Crystal; Space group; System; Functional; Remark; Result; experimental value
Ga1 Ir1 Ru1 Ti1; F-43m, no. 216; electron carriers; r²SCAN with spin–orbit coupling; The undoped crystal's own electrons and holes change the coefficient by 10 μV/K or more up to 10²⁰ per cm³ at 300 K, up to 10²⁰ at 600 K and up to 10²¹ at 900 K, and the second set's often at heavier doping and lower temperature too. Those values, of which some even have their sign reversed, hang on the gap, and on giving electrons and holes the same relaxation time. HSE06 gives these bands a gap of 0.52 eV; "thermopower at 600 K for a doping level of 1e+18 cm⁻³ 27 μV/K; thermopower at 600 K for a doping level of 1e+19 cm⁻³ 12 μV/K; thermopower at 600 K for a doping level of 1e+20 cm⁻³ -124 μV/K; thermopower at 600 K for a doping level of 1e+21 cm⁻³ -163 μV/K"; -
TiPt8Cu2; C2/m; -; DFT-r2SCAN; -; "ħω_p 2.93 eV; root-mean-square Fermi velocity 2.45 ×10⁵ m/s; product of electrical resistivity ρ and carrier mean free path λ 16.4 ×10⁻¹⁶ Ω m²; smallest principal plasma frequency 2.69 eV; largest principal plasma frequency 3.12 eV; product of resistivity and electron mean free path along the most favourable axis 13.1 ×10⁻¹⁶ Ω m²"; -
Ca2 F2 Na2 Se1 Te1; P4mm, no. 99; -; SevenNet-0 (machine-learned potential); -; bulk modulus 42 GPa; -
(331)-oriented Mn2 Nb1 surface; Fd-3m, no. 227; -; r²SCAN+rVV10; -; surface energy σ 2.73 J/m²; -
Ba1 O6 Ru2 Sn1; P4/mmm, no. 123; -; DFT-PBEsol; -; theoretical E_gap 0.00 eV; -
Au2 Bi1 Pd1; Pmmn, no. 59; -; DFT-r2SCAN; -; "lightness in the CIE L*a*b* color space 83; CIELAB red-green coordinate a* 1; b* (CIELAB color) 3; C* value in CIELAB color space 4"; -
Cd2 Hg1 S3; Cc, no. 9; temp. 300 K; r²SCAN+rVV10; -; "median free path ℓ of the phonons that carry heat 8.0 nm; v_median of heat-carrying phonons 1.4 km/s; median heat-carrier lifetime 5.8 ps"; -
Al4 Fe1 Ru3; P4/mmm, no. 123; -; DFT-PBEsol; -; "elastic constant C13 153.7 GPa; elastic constant C33 321.9 GPa; elastic constant C44 135.4 GPa; largest atomic spin magnetic moment 0.936 μ_B; νH 0.266; longitudinal wave velocity of the polycrystalline aggregate 6.792 km/s"; -
Ga1 Mg2 N4 P1; Pmn2_1, no. 31; N-site C, site 4b, x/a = 0.22, y/b = 0.81, z/c = 0.09; r²SCAN with HSE06 band edges; -; "unpaired electron count at charge 0 1; unpaired electron count at charge -1 0.00"; -
Li4UO5; I4/m; O vacancy, site 8h at 0.09 0.71 0; r²SCAN with HSE06 band edges; -; "zero-phonon line energy E_ZPL for capture of a hole by the defect with charge +1 2.10 eV; relaxation energy for hole capture in charge state +1 0.85 eV; mean energy of the phonons coupled to hole capture by a centre of charge +1 84 meV; Huang–Rhys factor (lower bound) for hole capture in the +1 charge state 10.1; classical activation barrier to radiationless hole capture at a centre of charge +1 0.46 eV; PL band maximum ħω_max for radiative capture of a VBM hole in charge state +1 1.25 eV"; -
Ge1 Pd4 Si1; Pnma, no. 62; -; DFT-r2SCAN; -; "EFG Vzz (Ge) 7.73 ×10²¹ V/m²; EFG asymmetry parameter η at the Ge site 0.63; magnitude of e²qQ/h at the Ge site 36.6 MHz; highest-frequency Ge NQR line 5.90 MHz; EFG Vzz (Si) 0.83 ×10²¹ V/m²; EFG asymmetry parameter η at the Si site 0.27"; -
Ce3 In5; Cmcm, no. 63; -; DFT-r2SCAN; -; heat of formation -0.60 eV per atom; -
As1 Au1 Ba2; R3m, no. 160; -; r²SCAN+rVV10; -; "shortest Ba–As bond length 3.21 Å; shortest Ba–Au bond length 3.45 Å"; -
Ba2 Np1 S6 Sr1; P2_1/c, no. 14; -; r²SCAN+rVV10; -; "electron effective mass mn* (density of states) 8.2 m₀; effective density of states in the conduction band at room temperature 5.9e+20 per cm³; energy separation to the next conduction band of the same spin 0.00 eV; effective mass of a hole (m*h) 6.6 m₀; DOS effective mass m*_DOS (holes) 9.0 m₀; VB effective density of states at room temperature 6.8e+20 per cm³"; -
Ag1 Cd2 Ga1 S4; Pmn2_1, no. 31; under uniaxial strain of -3.6% in the [001] direction, other dimensions fixed; TASK; -; theoretical minimum vertical band gap 2.666 eV; unstrained Ag1 Cd2 Ga1 S4 (orthorhombic, Pmn21): optical gap = 2.15 eV (300 K)
Ru1 Sc1 Ti2; Immm, no. 71; -; DFT-r2SCAN; -; "EFG Vzz (Sc) -3.24 ×10²¹ V/m²; EFG asymmetry parameter η at the Sc site 0.64; magnitude of e²qQ/h at the Sc site 17.3 MHz; highest-frequency Sc NQR line 3.53 MHz; EFG Vzz (Ti) 2.87 ×10²¹ V/m²; EFG asymmetry parameter η at the Ti site 0.73"; -